Computed values

r2SCAN predicts that Al3InAs4 (#215) (remark: signs depend on the cell's orientation) has a r41 (ionic) of 0.54 pm/V.